Calculated properties

r2SCAN+rVV10 run on TaTe2 [Fmm2] (remark: elastically unstable) finished: elastic constant (C44) = -7.8 GPa, elastic constant (C55) = 42.8 GPa, elastic constant (C66) = 23.1 GPa
r2SCAN+rVV10 run on F₂H₅InN₂ [P2₁/c] finished: elastic constant (C11) = 63.9 GPa, elastic constant (C12) = 35.8 GPa, elastic constant (C13) = 30.0 GPa, elastic constant (C22) = 87.2 GPa, elastic constant (C23) = 40.4 GPa, elastic constant (C33) = 49.4 GPa
r2SCAN run on Ir₂Ni₂Ti₃ [C2/m] finished: elastic constant (C46) = -13.8 GPa
r2SCAN run on HfPd₂Ti₂ [I4/mmm] finished: elastic constant (C11) = 185 GPa, elastic constant (C12) = 109 GPa, elastic constant (C13) = 138 GPa, elastic constant (C33) = 216 GPa, elastic constant (C44) = 71.9 GPa, elastic constant (C66) = 50.9 GPa